1. Cr2MnC [Cmcm]: r2SCAN electronic density of states at the Fermi level N(E$_F$) 0.75 per eV per atom
2. Ni$_3$Zn$_2$Ge [P$\bar{3}$m1]: r2SCAN electronic density of states at the Fermi level N(E$_F$) 0.49 per eV per atom